DFT results

Crystal, Space group, System, Theory, Remark, Result, experiment
monoclinic Zn2VO7P (010) surface, "Cm, #8", "Zn termination above O, from the bulk band edges", DFT (r2SCAN), -, E_vac − E_VBM 7.5 eV, -
trigonal NpLi2Rb3Cl9, "P-3m1, #164", -, r2SCAN+rVV10, -, Li–Cl nearest-neighbor distance 2.33 angstrom; Np–Cl nearest-neighbor distance 2.59 angstrom; Rb–Cl nearest-neighbor distance 3.34 angstrom, -
"GdSi2 contact on Si(001), with segregated Sc", -, -, DFT (r2SCAN), -, interfacial energy γ 0.45 J m-2, -
monoclinic KRb2F6, "Pm, #6", -, hybrid DFT (HSE06), -, magnitude of the largest F magnetic moment within atomic spheres 0.49 μB, -
Sr2ZnGe2Si, P63/mmc, -, DFT (r2SCAN), -, imaginary part of the interband dielectric function at 0.5 eV 9.2; imaginary part of the interband dielectric function at 0.75 eV 6.3; imaginary part of the interband dielectric function at 1 eV 4.6; imaginary part of the interband dielectric function at 1.25 eV 6.2; imaginary part of the interband dielectric function at 1.5 eV 17; imaginary part of the interband dielectric function at 2 eV 23, -
orthorhombic TiInAgS3, "Cmcm, #63", -, DFT (r2SCAN), -, Vzz(Ag) -7.95 ×10²¹ V/m²; electric field gradient asymmetry η at the silver nucleus 0.89; Vzz(In) -14.3 ×10²¹ V/m²; electric field gradient asymmetry η at the indium nucleus 0.64; In quadrupolar coupling magnitude 266 MHz; highest NQR transition frequency for In 42.9 MHz, -
trigonal ordered Ga1.5Al1.5N2As, "P3m1, #156", -, DFT (PBEsol), -, electronic density of states near the Fermi level (within about 0.4 eV) 0.171 states/eV per atom, -
orthorhombic Ag4RuCuSc4, "Cmmm, #65", -, N12, doubtful: the cell and its end members may not have kept one structure, mixing energy relative to Sc2RuAg2 and Sc2CuAg2 in the I4/mmm structure 3.442 meV atom⁻¹, -
orthorhombic PtNa2Br5, "Cmcm, #63", -, r2SCAN+rVV10, -, total DOS at the Fermi energy calculated with SOC 0.07 per eV per atom, -
monoclinic CsMo2O11P2, "P21/c, #14", -, r2SCAN+U, -, calculated band gap Eg 2.1 eV, -
cubic GaCuPtCo, "F-43m, #216", -, DFT (r2SCAN), -, real part of the dielectric constant at a wavelength of 633 nm -9.3; imaginary permittivity ε″ at 633 nm 13, -
film of I4/mmm NbGa3(112) on P-1 HfZrO4(001) [baddeleyite (001)], -, -, r2SCAN+rVV10, this method failed a lab check: work of separation, W_sep 1.54 J m-2, -
BaNb8O14, Pbam, -, DFT (r2SCAN), -, barium 5p occupation number per atom 5.9; occupied Ba 5p band center relative to the valence band maximum -12.79 eV; niobium 4d occupation number per atom 3.1; occupied Nb 4d band center relative to the valence band maximum -3.59 eV; oxygen 2p occupation number per atom 4.9; occupied O 2p band center relative to the valence band maximum -4.98 eV, -
film of P63/mmc Hf(0001) on R-3m CdCl2(0001), -, -, r2SCAN+rVV10, this method failed a lab check: work of separation, W_sep 1.67 J m-2, -
LaAgF4, P4/mmm, -, DFT (r2SCAN), -, electron DOS effective mass 0.57 mₑ; CB effective density of states at 300 K 1.1e+19 cm^-3; energy separation to the next conduction band 1.54 eV; hole effective mass 11 mₑ; valence-band density-of-states effective mass 27 mₑ; valence-band effective DOS at 300 K 3.5e+21 cm^-3, -
tetragonal CuNpPO, "P4/nmm, #129", -, DFT (r2SCAN), -, modulus of rigidity 69 GPa, -
tetragonal Zr3GeO8, "I-42m, #121", -, PBE0, -, net magnetization 0.0 μ_B/atom, -
triclinic C10H18AgN3O6, "P-1, #2", -, r2SCAN+rVV10, -, elastic constant C11 61.7 GPa; elastic constant C12 15.3 GPa; elastic constant C13 14.3 GPa; elastic constant C22 21.5 GPa; elastic constant C23 11.5 GPa; elastic constant C33 23.4 GPa, -
triclinic PbSr2Si3O9, "P-1, #2", -, DFT (r2SCAN), -, lead 6s occupation number per atom 1.8; occupied Pb 6s band center relative to the valence band maximum -4.81 eV; lead 6p occupation number per atom 0.9; occupied Pb 6p band center relative to the valence band maximum -2.33 eV; silicon 3p occupation number per atom 0.9; occupied Si 3p band center relative to the valence band maximum -4.04 eV, -
monoclinic BeCs2O2 (010) surface, "C2/m, #12", t_film = 8.8 Å, DFT (r2SCAN), -, surface EA 0.8 eV, -
Pb2MnWO6, C2/m, -, DFT (PBEsol), -, net magnetization 0.5 μ_B/atom, -
tetragonal MgTl2GeSe4, "I-42m, #121", -, r2SCAN+rVV10, -, cell volume per atom 27 Å^3/atom, -
monoclinic MoSr3N4, "C2/c, #15", -, Boltzmann equation in r2SCAN, -, "coherence fraction κC/(κP + κC) at 300 K from r2SCAN BTE calculations 22.00 %; lattice thermal conductivity anisotropy ratio κ_max/κ_min at 300 K (BTE, r2SCAN) 1.29; lowest directional κL at 300 K (r2SCAN, phonon BTE) 1.62 W/(m·K); mean ratio of phonon line width to phonon frequency at 300 K (DFT-BTE, r2SCAN) 2.80 %; orientationally averaged κ_lat at 300 K from r2SCAN 1.78 W/(m·K)", -
W0.58Ta0.37Y0.05 metallic glass, -, -, DFT (r2SCAN), a learned potential made the glass; some cells are partly ordered; this method failed its lab check, total thermal conductivity at 100 K 2.10 W/(m·K); total thermal conductivity at 150 K 2.99 W/(m·K); total thermal conductivity at 200 K 3.84 W/(m·K); total thermal conductivity at 250 K 4.69 W/(m·K); total thermal conductivity at 400 K 7.21 W/(m·K); total thermal conductivity at 500 K 8.91 W/(m·K), -
TaNbFe4, F-43m, -, DFT (r2SCAN), -, unscreened intraband plasma energy 4.11 eV; energy of the lowest plasmon mode 20.29 eV; total solar absorptance of an opaque surface 39 %; visible light transmittance of a 10 nm film 15 %; interband ε2 averaged over 800–2500 nm 42, -
Hf6PtAl2, P-62m, -, DFT (r2SCAN), -, average interband ε2 from 800 to 2500 nm 25.1; ⟨σ_abs⟩/V over the 700–1350 nm band for a small sphere in H₂O 5.7 μm² per μm³; ⟨σ_abs⟩/V over the 400–700 nm band for a small sphere in H₂O 12.3 μm² per μm³, -
CaCO3-IIIb, P-1, -, DFT (r2SCAN), -, modulus of rigidity 34.5 GPa; elastic modulus (E) 88.6 GPa; Poisson ratio 0.28; volumetric mass density 2.85 g/cc; bulk modulus 58.3 GPa; elastic anisotropy (universal index) 2.3, "CaCO3 (R-3c): Young's modulus = 88.3 GPa (polycrystal, pressed powder compact, 8 um particles, extrapolated to zero porosity, beam bending); CaCO3 (calcite): shear modulus = 32 GPa (298 K, average over crystal directions); CaCO3 (calcite, R-3c): Poisson's ratio = 0.32 (isotropic polycrystal average), density = 2.71 g/cm³ (at STP), bulk modulus = 73 GPa (298 K, adiabatic, polycrystalline average)"
YSb contact on BP(001), -, -, DFT (r2SCAN), -, interfacial energy γ 0.95 J m-2, -
tetragonal ZnReTi2, "P4/mmm, #123", -, DFT (r2SCAN), -, density of states at the Fermi energy 0.62 per eV per atom, -
tetragonal Li2RbSbS4, "I-42m, #121", -, r2SCAN+rVV10, -, Vzz(S) 19.3 ×10²¹ V/m²; electric field gradient asymmetry η at the sulfur nucleus 0.21; S quadrupolar coupling magnitude 32.4 MHz; highest NQR transition frequency for S 16.3 MHz, -
V contact on BAs(001), -, -, DFT (r2SCAN), -, interfacial energy γ 0.56 J m-2, -
trigonal ZnMg2P2, "P3m1, #156", -, DFT (r2SCAN), -, distance to the convex hull 15 meV atom⁻¹; energy of cohesion 2.97 eV atom⁻¹; volumetric mass density 3.19 g/cc, -